Simulation summary

Q: What does r2SCAN with HSE06 band edges give for F on O's site in clinoenstatite (MgSiO3) (space group P21/c) (site 4e at 0.39 0.22 0.51, in the growth that favours it most)?
A: The formation energy at the VBM for charge state +1 is -1.83 eV, the formation energy at the VBM for charge state 0 is 3.49 eV and the formation energy at the VBM for charge state -1 is 7.56 eV.

Q: What does DFT-r2SCAN give for NaSrTiTaN4 (space group P4/nmm)?
A: The bulk modulus B_0 is 113 GPa.